DFT results

Q: What does r2SCAN meta-GGA give for Be on Si's site next to Mg on Si's site in 4H-SiC in P63mc?
A: The binding energy (positive if they attract) (Be_Si(0) + Mg_Si(0) → Be_Si–Mg_Si(0)) is 0.58 eV, the binding energy (positive if they attract) (Be_Si(-1) + Mg_Si(0) → Be_Si–Mg_Si(-1)) is 0.35 eV, the binding energy (positive if they attract) (Be_Si(-1) + Mg_Si(-1) → Be_Si–Mg_Si(-2)) is -0.03 eV and the binding energy (positive if they attract) (Be_Si(-2) + Mg_Si(-1) → Be_Si–Mg_Si(-3)) is -0.43 eV.

Task: estimate the r2SCAN meta-GGA result for orthorhombic SnNi2Er6 in Immm, No. 71.
Answer: states at Fermi level with spin-orbit coupling 0.78 per eV per atom

Q: What does r²SCAN+rVV10 give for orthorhombic SnAl4Te7 in Pmn21, No. 31?
A: The energy above hull is 36 meV/atom, the cohesive energy is 3.46 eV/atom, the density is 4.57 g/cm³ and the formation energy with spin-orbit coupling is -0.449 eV/atom.

Task: estimate the GGA-PBEsol result for TaW3Nb2 in Cmm2.
Answer: lowest optical phonon at the zone centre (negative if imaginary) 60.78 cm⁻¹, electron-phonon coupling constant λ 0.426 and electrons' mean free path at 300 K 9.320 nm

Task: estimate the GGA-PBEsol result for rhombohedral Ni2PtSi4 in R-3m, No. 166 (at 3 GPa).
Answer: lowest optical phonon at the zone centre (negative if imaginary) 76.57 cm⁻¹

Q: What does r2SCAN meta-GGA give for a (212)-oriented surface of tetragonal AgPd2Gd in P4/mmm, No. 123?
A: The surface energy is 1.25 J/m2.

Task: estimate the r²SCAN+rVV10 result for NaPtBr5 in C2/c.
Answer: mean Bader basin volume (Na) 10.7 Å³, mean Bader basin volume (Pt) 16.4 Å³ and mean Bader basin volume (Br) 33.3 Å³

Q: What does r²SCAN+rVV10 give for Cs4Au6S5 in P31m (at 300 K)?
A: The lattice thermal conductivity within one 100 nm grain (a) is 0.49 W/(m K), the lattice thermal conductivity within one 100 nm grain (b) is 0.49 W/(m K) and the lattice thermal conductivity within one 100 nm grain (c) is 0.34 W/(m K).